| formula | symmetry | theory | result |
|---|---|---|---|
| orthorhombic Pb2TeS | Fmmm | DFT-r2SCAN | unit-cell volume 933.0 Å³; number of formula units Z 8; volume per atom 29.15 Å³ |
| AgSbS2 | Fd-3m | r2SCAN+rVV10 | unit cell volume (64 atoms) 1342 Å³; volume per atom 20.97 Å³ |
| orthorhombic Ga3ZnTi2 | Cmmm | DFT-r2SCAN | cell volume (12 atoms) 182.1 Å³; volume per atom 15.17 Å³ |
| FeNiHf2O6 | R3 | DFT-r2SCAN | volume of the unit cell (hexagonal axes) 341.4 Å³; number of atoms in the cell 30; volume per atom 11.38 Å³ |
| orthorhombic BiPbPd2 | Cmc2_1 | DFT-r2SCAN | volume of the conventional unit cell (32 atoms) 677.1 Å³ |
| tetragonal HgCdBe2S4 | I-4 | DFT-PBEsol | unit cell volume 298.7 Å³; number of atoms in the cell 16; volume per atom 18.67 Å³ |
| monoclinic In4AgCo2Ti4 | P2/m | SevenNet-l3i5 (machine-learned potential) | cell volume V (11 atoms) 198.1 Å³ |
| tetragonal Al2PN | P4/mmm | HISS | unit-cell volume (4 atoms) 48.51 Å³ |
| trigonal Bi2SrO6 | P-31m | rev-vdW-DF2 | cell volume V (Z = 1) 146.2 Å³ |
| tetragonal Pd2RbCs3H8 | P-4 | mBEEF | conventional cell volume (14 atoms) 348.6 Å³ |
| tetragonal Ag5Co | P4/mmm | DFT-PBEsol | unit-cell volume (6 atoms) 93.92 Å³; volume per atom 15.65 Å³ |
| cubic Ag5Sr | F-43m | DFT-HSE06 | unit cell volume 517.2 Å³; number of atoms in the cell 24 |
| CaLaAuCu | F-43m | DFT (LDA) | volume of the conventional unit cell (16 atoms) 361.4 Å³; volume per atom 22.59 Å³ |
| orthorhombic Ga2Al2YSr | Imm2 | DFT-PBEsol | unit cell volume (Z = 2) 247.2 Å³ |
| Al4B2As3Sb3 | P3m1 | TM | unit-cell volume (12 atoms) 270.9 Å³ |
| rhombohedral AuCs2Br | R-3m | DFT-HSE06 | unit-cell volume (hexagonal axes) 610.0 Å³; number of formula units Z 3 |